In₄SbTe₃ (space group Pm3̄m, no. 221) by r2SCAN+rVV10, from the optical spectrum -> plasma energy of the free electrons 6.16 eV